With DFT-r2SCAN, we obtain for Co2GaGeSc4 (P4/mmm) a net moment of 2.23 μB/formula unit. With r2SCAN+rVV10, we obtain for AlAs2O6Tl (R3) a net moment of 0.00 μB/formula unit. With DFT-r2SCAN, we obtain for N6TiY8 (R-3) a net moment of 0.00 μB/formula unit. With DFT-PBEsol, we obtain for FeNiPt2 (P3m1) (remark: another spin order may be lower) a net moment of 3.90 μB/formula unit. Calculations on Ca2MnO6W (P21/c) with r2SCAN+U yield a net moment of 0.00 μB/formula unit. Calculations on MoZn9 (R-3m) with DFT-PBEsol yield a net moment of 0.00 μB/formula unit. With DFT (LDA), we obtain for Co10Ni3Pt3 (Imm2) (remark: another spin order may be lower) a net moment of 19.92 μB/formula unit. Calculations on Li5MgNbP4 (Pmmn) with DFT-r2SCAN yield a net moment of 0.00 μB/formula unit. With DFT-r2SCAN, we obtain for Ga4Nb3O48Sb4Sc4TaTi8 (Cm) a net moment of 0.00 μB/formula unit. Calculations on PtRbSi (Pnma) with DFT-r2SCAN yield a net moment of 0.00 μB/formula unit. With DFT-r2SCAN, we obtain for Ca4Cu3Pd (Pmm2) a net moment of 0.00 μB/formula unit. With DFT-r2SCAN, we obtain for Pt2Si2U (I4/mmm) a net moment of 0.00 μB/formula unit. Calculations on Bi2F7Rb (Pmmn) with r2SCAN+rVV10 yield a net moment of 0.00 μB/formula unit. With r2SCAN+rVV10, we obtain for Bi12Br4LaSr15 (P2) (remark: the magnetic order is undecided) a net moment of 1.04 μB/formula unit. With DFT-r2SCAN, we obtain for Ba2AgReO6 (Fm-3m) a net moment of 0.00 μB/formula unit. With r2SCAN+rVV10, we obtain for InK2Pt2 (C2/c) a net moment of 0.00 μB/formula unit.